Calculated properties

When C2 Pb1 Si2 Sn1 (space group Imm2, No. 44) is calculated with r²SCAN, the conventional cell volume is 208.7 Å³, the number of atoms in the cell is 12 and the volume per atom is 17.39 Å³.

We ran LDA on B2 Ba1 O6 Pb1 (space group R$\bar{3}$, No. 148) and found that its unit cell volume (hexagonal axes, Z = 3) is 399.6 Å³.

When C4 Hf5 O1 (space group C2/m, No. 12) is calculated with r²SCAN, the unit cell volume (20 atoms) is 247.6 Å³ and the volume per atom is 12.38 Å³.

We ran r2SCAN+U on Ba3 Cu2 O10 Pt1 Y2 (space group C2/m, No. 12) and found that its unit cell volume (36 atoms) is 518.0 Å³.

When Au1 Ba2 P1 (space group R$\bar{3}$m, No. 166) is calculated with WC, the unit-cell volume (hexagonal axes, Z = 3) is 422.3 Å³.

When Cl6 Li1 Na1 V2 (space group P312, No. 149) is calculated with PBE, the cell volume V (10 atoms) is 221.7 Å³.

When Ag3 Sn1 Te4 (space group Pmn2$_1$, No. 31) is calculated with r2SCAN+rVV10, the volume of the unit cell (16 atoms) is 513.1 Å³.

We ran r²SCAN on Cs1 Fe8 K2 Te8 (space group Immm, No. 71) and found that its unit cell volume is 1101 Å³, its number of formula units Z is 2 and its volume per atom is 28.97 Å³.